1. Ba3SnO (101) (#74), Ba termination above Ba2O2: r2SCAN+rVV10 E_vac − E_F 2.62 eV
2. Sc2Zn16Si (#160): r²SCAN Sc-3d N(E_F) per eV per Sc atom 0.76, Zn-3d N(E_F) per eV per Zn atom 0.006, Si-3p N(E_F) per eV per Si atom 0.16